Computed values

| compound | space group | functional | result |
|---|---|---|---|
| Sc2Co3Ge | P6_3/mmc, no. 194 | r²SCAN | volume of the unit cell 173.2 Å³; number of formula units Z 2 |
| BaLa2Cl8 | C2/m, no. 12 | AM05 | volume of the unit cell 595.8 Å³; number of formula units Z 2; volume per atom 27.08 Å³ |